Simulation summary

We ran r²SCAN on orthorhombic ZnPb$_3$SSe$_3$ in Amm2, no. 38 and found that its unit cell volume (16 atoms) is 449.4 Å³.